DFT results

[r²SCAN] Mo3Ti3C2O4 in P-3m1, no. 164: unit cell volume = 123.7 Å³, number of formula units Z = 1, volume per atom = 10.31 Å³